silver by PET-OMat-S (machine-learned potential) -> unit cell volume (4 atoms) 71.45 Å³
HfSi7C8 (R3m) by GGA-PBE -> unit cell volume (hexagonal axes, 48 atoms) 536.0 Å³
GeRu2O6 (P-31m) by r2SCAN meta-GGA -> unit cell volume 88.10 Å³, number of formula units Z 1
KBiHf2O6 (I-42m) by LAK -> unit cell volume (20 atoms) 273.5 Å³
Mg2ZnS3 (Cmc21) by HSEsol -> unit cell volume 511.2 Å³, number of formula units Z 4
Sc2In2AlN5 (Imm2) by GGA-PBEsol -> unit cell volume 225.0 Å³, number of formula units Z 2, volume per atom 11.25 Å³
wurtzite MgSe (P63mc) by PBE+D3(BJ) -> unit cell volume 105.5 Å³, number of formula units Z 2
ZrS2 (Fm-3m) by PET-MAD-S 1.6 (machine-learned potential) -> unit cell volume 243.4 Å³, number of formula units Z 4